Computed values

We ran DFT-HSE06 on the Sn 3d5/2 level in Pb3 Sn1 Te4 (space group Pm3̄m, #221) and found that its binding energy from the valence band top is 483.38 eV.
We ran DFT-HSE06 on the Ag 3d5/2 level in Ag1 O3 Te1 Tl1 (space group Iba2, #45) and found that its binding energy from the valence band top is 364.01 eV.
When the P 2p3/2 level in Mn1 P1 S3 (space group C2/m, #12) is calculated with DFT-HSE06, the binding energy from the valence band top is 130.57 eV.
When the Al 2p level in Al3 Ga1 P4 (space group P4̄3m, #215) (reference: aluminium, in space group 225) is calculated with DFT-r2SCAN, the binding energy from the valence band top is 72.40 eV, the binding energy shift is -0.30 eV, the initial state part of the shift is -1.10 eV and the screening part of the shift is 0.80 eV.
When the Al 2p core level of InAl2N3 (space group Cmc21) (reference: aluminium, in space group 225) is calculated with DFT-r2SCAN, the binding energy from the valence band top is 71.20 eV, the binding energy shift is -1.50 eV, the initial state part of the shift is -3.23 eV and the screening part of the shift is 1.73 eV.
We ran DFT-r2SCAN on the Sn 3d level in 2H-SnS₂ (reference: white tin, in space group 141) and found that its binding energy from the valence band top is 485.14 eV, its binding energy shift is 0.24 eV, its initial state part of the shift is -0.73 eV and its screening part of the shift is 0.97 eV.
When the Cd 3d5/2 level in Cd3 Se4 Zn1 (space group P4̄3m, #215) is calculated with DFT-HSE06, the binding energy from the valence band top is 401.74 eV.
We ran DFT-HSE06 on the O 1s level in Hf3 O8 Zr1 (space group P1, #1) and found that its binding energy from the valence band top is 526.57 eV.
When the S 2p3/2 level in wurtz-stannite Cu₂HgSiS₄ is calculated with DFT-HSE06, the binding energy from the valence band top is 161.33 eV.
We ran DFT-r2SCAN on the Sn 3d core level of Gd2Sn2O7 (space group Fd-3m) (reference: white tin, in space group 141) and found that its binding energy from the valence band top is 484.00 eV, its binding energy shift is -0.90 eV, its initial state part of the shift is -2.65 eV and its screening part of the shift is 1.75 eV.
We ran DFT-r2SCAN on the Sn 3d level in Mg2 P4 Si1 Sn1 (space group I4̄, #82) (reference: white tin, in space group 141) and found that its binding energy from the valence band top is 485.11 eV, its binding energy shift is 0.21 eV, its initial state part of the shift is -0.54 eV and its screening part of the shift is 0.76 eV.
We ran DFT-r2SCAN on the N 1s level in C₁₄H₁₈Ag₂I₄N₂ (space group P1̄, #2) (reference: TiN, in space group 225) and found that its binding energy from the valence band top is 401.04 eV, its binding energy shift is 3.87 eV, its initial state part of the shift is 2.04 eV and its screening part of the shift is 1.82 eV.
When the Se 3d5/2 level in Mg1 Se4 Zn3 (space group P4̄3m, #215) is calculated with DFT-HSE06, the binding energy from the valence band top is 52.31 eV.